Within r2SCAN meta-GGA, rhombohedral LiRhF6 [R-3] (remark: doubtful: two programs disagree under PBEsol) is found to have a cell volume (hexagonal axes) of 285.8 Å³ and a number of formula units Z of 3. Within MS1, orthorhombic Sr2Ru4Si2AsP [Amm2] is found to have a cell volume of 367.6 Å³ and a number of atoms in the cell of 20. monoclinic IBr2Cl [P21/m] was studied in r2SCAN+rVV10, where its unit cell volume equals 258.7 Å³, its number of atoms in the cell equals 8 and its volume per atom equals 32.34 Å³. cubic CoPd [Pm-3m] was studied in MACE-MPA-0 (machine-learned potential), where its unit cell volume (Z = 1) equals 27.38 Å³. Within rVV10, orthorhombic C3H20N4S10 [Fmm2] is found to have a unit cell volume of 2035 Å³ and a number of atoms in the cell of 148. Within DFT-LDA, 2H-niobium diselenide [P63/mmc] is found to have a unit cell volume of 126.0 Å³ and a number of formula units Z of 2. Within DFT-LDA, cubic CuHf [Pm-3m] is found to have a cell volume V of 31.23 Å³ and a number of formula units Z of 1. Within r2SCAN meta-GGA, trigonal Ru2Rh3 [P-3m1] is found to have a volume of the unit cell (5 atoms) of 68.25 Å³ and a volume per atom of 13.65 Å³. tetragonal U3Os3Sb4 [I-42d] was studied in r2SCAN+rVV10, where its unit cell volume (40 atoms) equals 889.6 Å³. monoclinic Ga2Al3AsSb4 [Cm] was studied in DFT (PBEsol), where its unit cell volume (20 atoms) equals 554.8 Å³. Within r2SCAN meta-GGA, CaInP [P3m1] is found to have a conventional cell volume of 78.10 Å³ and a number of atoms in the cell of 3. hcp silver was studied in optB86b-vdW, where its cell volume V equals 34.33 Å³ and its number of atoms in the cell equals 2. orthorhombic MgLuNO [Pmma] was studied in r2SCAN+D3(BJ)-ATM, where its unit-cell volume (Z = 2) equals 107.7 Å³. Within TM, La2Zr2O7 [C2/m] is found to have a unit cell volume (Z = 2) of 395.4 Å³ and a volume per atom of 17.97 Å³. monoclinic Fe2CoPd2Ni3 [C2/m] was studied in SevenNet-0 (machine-learned potential), where its cell volume V (16 atoms) equals 194.3 Å³. monoclinic PbCr3O7 [P21/m] was studied in PBE+U, where its cell volume equals 262.7 Å³ and its number of formula units Z equals 2. Within r2SCAN+rVV10, La2CdTe4 [Fd-3m] is found to have a unit cell volume of 2181 Å³ and a number of formula units Z of 8. tetragonal In4AlAs5 [I-4] was studied in r2SCAN+rVV10, where its unit cell volume (20 atoms) equals 537.9 Å³ and its volume per atom equals 26.89 Å³. Within PET-OMAD-S (machine-learned potential), SbGa3Al2N6 [P3m1] is found to have a volume of the conventional unit cell (Z = 1) of 143.7 Å³ and a volume per atom of 11.97 Å³. Within r2SCAN+rVV10, orthorhombic RbHg2I [Cmcm] is found to have a unit cell volume of 597.1 Å³ and a number of atoms in the cell of 16. PbZn2SnS4 [Pmmm] was studied in PET-MAD-S 1.6 (machine-learned potential), where its unit cell volume equals 169.7 Å³ and its number of formula units Z equals 1. Within r2SCAN+U, monoclinic Fe4OF7 [Cc] is found to have a unit cell volume of 573.1 Å³, a number of atoms in the cell of 48 and a volume per atom of 11.94 Å³. Within HSE06 hybrid DFT, chalcopyrite ZnSiSb2 is found to have a cell volume V (Z = 4) of 440.5 Å³ and a volume per atom of 27.53 Å³. Within r2SCAN meta-GGA, monoclinic Au2Nb2SeS5 [Cm] is found to have a unit-cell volume of 379.8 Å³, a number of atoms in the cell of 20 and a volume per atom of 18.99 Å³.